{"formula": "rhombohedral TiSnO₃", "sg": "R3m, rhombohedral", "xc": "DFT-HSE06", "unit cell volume (hexagonal axes) [Å³]": 188.4, "number of atoms in the cell": 15}
{"formula": "TlY7N7", "sg": "P4/mmm", "xc": "DFT-r2SCAN", "volume of the unit cell (Z = 1) [Å³]": 240.3, "volume per atom [Å³]": 16.02}
{"formula": "Sc4AuSbO", "sg": "Cmcm", "xc": "DFT-r2SCAN", "cell volume [Å³]": 540.7, "number of formula units Z": 4}
{"formula": "TaPt", "sg": "Pmma", "xc": "DFT-PBEsol", "unit cell volume [Å³]": 63.78, "number of atoms in the cell": 4}
{"formula": "Zr2S3Se", "sg": "P-3m1", "xc": "PBE+D3(BJ)", "unit cell volume (12 atoms) [Å³]": 266.4}
{"formula": "orthorhombic AlGaGeO₅", "sg": "Cmc2₁, orthorhombic", "xc": "DFT-r2SCAN", "unit-cell volume [Å³]": 330.1, "number of atoms in the cell": 32}
{"formula": "triclinic ZnCd₃SSe₂Te", "sg": "P1, triclinic", "xc": "DFT-r2SCAN", "unit cell volume (8 atoms) [Å³]": 221.8}
{"formula": "orthorhombic Mo₃Al₅", "sg": "Cmmm, orthorhombic", "xc": "DFT-PBEsol", "conventional cell volume [Å³]": 237.8, "number of atoms in the cell": 16, "volume per atom [Å³]": 14.86}
{"formula": "orthorhombic Sn₂GeSiSe₈", "sg": "Cmm2, orthorhombic", "xc": "MACE-MPA-0 (machine-learned potential)", "cell volume (24 atoms) [Å³]": 618.1}
{"formula": "hexagonal Ca₂Au₆Ge₃", "sg": "P-62m, hexagonal", "xc": "DFT-r2SCAN", "volume of the unit cell (11 atoms) [Å³]": 227.8}
{"formula": "cubic Na₅Ni₃H₁₂", "sg": "Im-3m, cubic", "xc": "DFT-PBE", "cell volume V [Å³]": 356.4, "number of formula units Z": 2, "volume per atom [Å³]": 8.910}
{"formula": "monoclinic CSnO₄", "sg": "C2, monoclinic", "xc": "optB88-vdW", "volume of the conventional unit cell [Å³]": 262.1, "number of atoms in the cell": 24}
{"formula": "zinc blende ZnS", "sg": "F-43m, cubic", "xc": "PBEsol+D3(BJ)", "unit cell volume [Å³]": 148.8, "number of formula units Z": 4, "volume per atom [Å³]": 18.60}
{"formula": "tetragonal Zr₂RuIn", "sg": "P4/mmm, tetragonal", "xc": "DFT-PBEsol", "unit cell volume (4 atoms) [Å³]": 77.48, "volume per atom [Å³]": 19.37}
{"formula": "tetragonal Ba₃Np₂Hf₂O₁₃", "sg": "I4/mmm, tetragonal", "xc": "DFT-r2SCAN", "unit cell volume (40 atoms) [Å³]": 586.0}
{"formula": "Rh5B4", "sg": "P63/mmc", "xc": "PET-MAD-S 1.6 (machine-learned potential)", "volume of the conventional unit cell [Å³]": 193.7, "number of atoms in the cell": 18}
{"formula": "monoclinic NaAlSi₆O(CN₂)₄N₆", "sg": "P2₁, monoclinic", "xc": "DFT-r2SCAN", "conventional cell volume [Å³]": 722.0, "number of atoms in the cell": 54}
{"formula": "orthorhombic Sn₂CSi", "sg": "Pmm2, orthorhombic", "xc": "DFT-PBE", "remark": "doubtful: it relaxed to a cell whose proportions differ from the given one's by over 8%", "unit cell volume (Z = 1) [Å³]": 85.75}
{"formula": "rhombohedral germanium monotelluride", "xc": "r²SCAN+D4", "unit cell volume (hexagonal axes) [Å³]": 167.9, "number of formula units Z": 3, "volume per atom [Å³]": 27.99}
{"formula": "rhombohedral ordered BaS₀.₅Te₀.₅", "sg": "R-3m, rhombohedral", "xc": "rMS-RPBEl", "unit cell volume (hexagonal axes, 12 atoms) [Å³]": 471.3}
{"formula": "orthorhombic CaRhSi₂", "sg": "Cmcm, orthorhombic", "xc": "DFT-r2SCAN", "cell volume [Å³]": 290.4, "number of formula units Z": 4}
{"formula": "monoclinic Ga₂Ge₂TeS", "sg": "P2/m, monoclinic", "xc": "r²SCAN+rVV10", "unit cell volume [Å³]": 300.6, "number of formula units Z": 2, "volume per atom [Å³]": 25.05}
{"formula": "monoclinic Ba₁₅V₃₂Sb₂O₈₃(SeO₃)₁₅", "sg": "Pm, monoclinic", "xc": "DFT-r2SCAN", "unit cell volume [Å³]": 2709, "number of formula units Z": 1}
{"formula": "tetragonal Ag₄TiTe₄", "sg": "I-42m, tetragonal", "xc": "optB88-vdW", "unit cell volume (18 atoms) [Å³]": 532.7}